Simulation summary

Formula  Symmetry  Case  Theory  Cleavage energy E_cl [J/m2]
3R-WS2  -  2D sheet, 1-layer slab  PBE+D3(BJ)  0.55
Ga3Se2S  Cm  sheet, 2 layers  PET-MAD-S 1.6+D3(BJ) (machine-learned potential)  0.31
Ge2SiP3  Cm  2D sheet, 2 monolayers  SevenNet-l3i5+D3(BJ) (machine-learned potential)  0.49
ordered W0.5Mo0.5S2  Cm  2D sheet, 2 monolayers  r2SCAN+D3(BJ)  0.47
2H-WSSe  P63mc  2D sheet, 3 monolayers  PBE+D3(BJ)  0.66
GeBiInTe4  R3m  2D sheet, 2 monolayers  optB88-vdW  0.40
Tl2O  R-3m  2D sheet, 2 monolayers  r2SCAN+D4  0.29
CdCl2  R-3m  sheet, 3 layers  PET-MAD-S 1.6+D3(BJ) (machine-learned potential)  0.24